Task: estimate the PBEsol result for monoclinic Sr$_2$IrGa$_2$ (C2/m).
Answer: compression modulus 48 GPa

Task: estimate the r2SCAN result for CuSbS (Pnma).
Answer: Pugh's ratio B/G 2.36, v$_l$ 4.30 km s⁻¹, shear wave velocity 2.24 km s⁻¹, mean acoustic wave velocity 2.50 km s⁻¹, Debye temperature θ$_D$ 264 K and κ$_{min}$ 0.61 W/(m·K)

Task: estimate the r2SCAN result for monoclinic CaScAlSiO$_6$ (C2) (remark: signs depend on the cell's orientation).
Answer: electronic term of the EO tensor element r$_{32}$ 0.17 pm/V, electronic term of the EO tensor element r$_{43}$ 0.17 pm/V, electronic term of the EO tensor element r$_{22}$ 0.09 pm/V, electronic term of the EO tensor element r$_{63}$ 0.06 pm/V, electronic term of the EO tensor element r$_{52}$ 0.06 pm/V and electronic term of the EO tensor element r$_{61}$ -0.02 pm/V

Task: estimate the r2SCAN result for Zr3Fe (C2/m).
Answer: optical reflectivity R at 450 nm 55 %, optical reflectivity R at 550 nm 57 %, optical reflectivity R at 633 nm 58 % and optical reflectivity R at 650 nm 59 %

Task: estimate the PBEsol result for La2GaAl2Sn (Imm2).
Answer: electronic density of states near the Fermi level (within about 0.4 eV) 0.459 states/eV per atom and E$_{rel}$ (reference: P-6m2 ordering, 25% unlike pairs) -24.49 meV per atom

Task: estimate the r²SCAN with HSE06 band edges result for Li replacing Zn (LiZn) in tetragonal ZnBeSe$_2$ (I-42d) (remark: further charges may be stable).
Answer: number of unpaired electrons (q = 0) 1 and number of unpaired electrons (q = -1) 0.00

Task: estimate the PBEsol result for the neutral N vacancy (VN) (site 5 of 5) in monoclinic In$_2$B$_3$N$_5$ (Cm) (cell size N$_{atoms}$ = 30).
Answer: theoretical E$_{LUMO}$ − E$_{HOMO}$ 0.000 eV

Q: What does r2SCAN give for Cr3CP (Cmcm)?
A: The nearest-neighbour Cr–C distance is 1.91 angstrom and the nearest-neighbour Cr–P distance is 2.38 angstrom.

Q: What does r²SCAN with spin–orbit coupling give for trigonal TlAs$_2$O$_6$ (P-31m)?
A: The intrinsic carrier density at 900 K is 1e+16 cm⁻³.

Task: estimate the r2SCAN result for monoclinic Li$_2$YSbTe$_2$Se$_2$ (P2/m).
Answer: avg. distance from Te to its 6 NNs 2.978 angstrom and avg. distance from Se to its 6 NNs 2.978 angstrom

Task: estimate the PBE+U result for trigonal NaYV$_3$O$_8$ (P3m1).
Answer: largest on-site spin moment 1.040 μ_B

Task: estimate the r²SCAN+rVV10 result for monoclinic CrTaSe$_4$ (P2/m).
Answer: resistivity–mean free path product along the worst axis 950 ×10⁻¹⁶ Ω m²